{"compound": "FeMoTa4", "space_group": "Cmmm", "method": "r²SCAN", "bulk modulus K [GPa]": 216}
{"compound": "Cl14HfK", "space_group": "P1", "method": "HSE06", "theoretical direct band gap [eV]": 1.20, "theoretical band gap with SOC [eV]": 1.19}
{"compound": "CoLiN2Sr2", "space_group": "P42/mnm", "method": "r²SCAN", "highest phonon frequency ω_max [1/cm]": 705, "highest LO phonon frequency at Γ [1/cm]": 701, "arithmetic mean of the phonon frequencies [1/cm]": 272, "Debye temperature from the mean phonon frequency [K]": 522, "largest gap in the phonon spectrum [1/cm]": 165, "vibrational energy at 0 K [meV per atom]": 50.6}
{"compound": "diplatinum silicide (101) [I4/mmm]/zirconia(110) [Fm-3m] interface", "method": "r2SCAN+rVV10", "minimum distance across the interface d_min [Å]": 2.27, "dipole-induced potential shift at the interface [eV]": 1.41}
{"compound": "As2SeS2", "space_group": "P21/c", "system": "Sn on As's site, site 4e at 0.29 0.67 0.98", "method": "r2SCAN+rVV10 with HSE06 band edges", "PL FWHM (300 K, electron capture, initial charge 0) [eV]": 0.28}
{"compound": "Ir2Ni", "space_group": "I4/mmm", "method": "r²SCAN", "colour parameter L*": 88, "a* coordinate in CIELAB color space": 3, "color parameter b*": 1, "chroma C*": 3}
{"compound": "MgO10V4", "space_group": "Pmm2", "method": "r2SCAN+U shifted to the HSE06 gap", "long-wavelength refractive index": 2.11, "high-frequency dielectric constant": 4.44, "index of refraction n for 589 nm light": 2.31, "optical birefringence (λ → ∞)": 0.162, "birefringence Δn at 589 nm": 0.127, "threshold energy for direct absorption of 1 per micrometer [eV]": 2.10}
{"compound": "AgF6NiRu", "space_group": "P-31c", "method": "r2SCAN+U", "silver electric field gradient (V_zz) [×10²¹ V/m²]": -2.98, "asymmetry parameter η of the Ag EFG tensor": 0.00, "nickel electric field gradient (V_zz) [×10²¹ V/m²]": 0.31, "asymmetry parameter η of the Ni EFG tensor": 0.00, "modulus of the nickel nuclear quadrupole coupling e²Qq/h [MHz]": 1.20, "frequency of the uppermost Ni NQR line [MHz]": 0.601}
{"compound": "Hf2IrMn3", "space_group": "R-3m", "system": "-1% biaxial strain in the (11-20) plane", "method": "SevenNet-0 (machine-learned potential)", "remark": "not the ground state; doubtful: it relaxed to a cell whose proportions differ from the given one's by over 8%", "lowest optical phonon frequency at Γ (imaginary shown as negative) [1/cm]": 78.19}
{"compound": "Cl7Mn2Rb3", "space_group": "I4/mmm", "method": "r2SCAN+U+rVV10", "net spin moment [μB/atom]": 0.0}
{"compound": "Ca4PtZn3", "space_group": "Pmm2", "method": "r²SCAN", "number of 5d electrons per platinum atom in filled states": 9.5, "centre of gravity of the occupied Pt 5d states with respect to the Fermi energy [eV]": -3.11, "number of 3d electrons per zinc atom in filled states": 10, "centre of gravity of the occupied Zn 3d states with respect to the Fermi energy [eV]": -7.39}
{"compound": "zirconia(101) [P42/nmc]/1L zirconium disulfide interface", "method": "r2SCAN+rVV10", "remark": "this method missed its lab check", "out-of-plane ε_∞ of the film": 5.11}